Simulation summary

We ran LDA on RhCoAl2 (Fm-3m, no. 225) and found that its lowest zone-centre optic mode frequency (negative when imaginary) is 222.9 cm⁻¹, its average linear thermal expansion coefficient at 300 K is 8.729 ppm/°C, its macroscopic Grüneisen parameter at 300 K is 1.841, its constant-pressure heat capacity at 300 K is 89.32 J/(mol K) and its S(298.15 K) is 92.84 J/(mol K).

When TlAlPAs (R3m, no. 160) is calculated with PET-OMAD-S (machine-learned potential), the lowest zone-centre optic mode frequency (negative when imaginary) is 45.91 cm⁻¹, the average linear thermal expansion coefficient at 300 K is 5.006 ppm/°C, the linear thermal expansion coefficient perpendicular to the c axis at 300 K is 1.588 ppm/°C, the linear thermal expansion coefficient parallel to the c axis at 300 K is 11.84 ppm/°C, the macroscopic Grüneisen parameter at 300 K is 0.603 and the constant-pressure heat capacity at 300 K is 90.72 J/(mol K).

We ran PBEsol on MgHf3N4 (Pm-3m, no. 221) and found that its lowest zone-centre optic mode frequency (negative when imaginary) is 141.4 cm⁻¹, its average linear thermal expansion coefficient at 300 K is 6.005 ppm/°C, its macroscopic Grüneisen parameter at 300 K is 1.675, its constant-pressure heat capacity at 300 K is 154.00 J/(mol K) and its S(298.15 K) is 149.84 J/(mol K).

We ran r²SCAN on GeO2 (I41/amd) and found that its lowest zone-centre optic mode frequency (negative when imaginary) is 181.0 cm⁻¹, its average linear thermal expansion coefficient at 300 K is 3.991 ppm/°C, its macroscopic Grüneisen parameter at 300 K is 0.867, its constant-pressure heat capacity at 300 K is 51.51 J/(mol K) and its S(298.15 K) is 44.37 J/(mol K). Experiment gives GeO2 (amorphous) a linear thermal expansion coefficient of 6.3 10⁻⁶/K and a Grüneisen parameter of 0.2 (293 K). Experiment gives GeO2 (phase not stated) a heat capacity of 50 J/(mol K) and a standard entropy of 39.7 J/(mol K) (298 K).